| formula | symmetry | theory | states at Fermi level with spin-orbit coupling [per eV per atom] |
|---|---|---|---|
| Tl3WO7 | Cmcm | DFT-r2SCAN | 0.09 |
| UNpN4 | R-3m | DFT-r2SCAN | 0.58 |
| AgPtSe4 | Imma | r²SCAN+rVV10 | 0.32 |
| Ag2CdGeTe4 | I-42m | r²SCAN+rVV10 | 0.007 |